{"formula": "perovskite bismuth indate", "sg": "#33", "xc": "HSE06", "cell volume V [Å³]": 283.6, "number of formula units Z": 4}